{"formula": "triclinic C4H8N10O8", "sg": "No. 2", "xc": "HSE06+D3(BJ)", "conventional cell volume (30 atoms) [Å³]": 294.7}